When the niobium silicide NbSi [F$\bar{4}$3m, no. 216] is calculated with GGA-PBEsol, the cell volume (Z = 4) is 185.4 Å³ and the volume per atom is 23.18 Å³.
When ScY$_{3}$Si$_{6}$Ge$_{6}$ [Cm, no. 8] is calculated with GGA-PBEsol, the unit cell volume is 597.3 Å³ and the number of formula units Z is 2.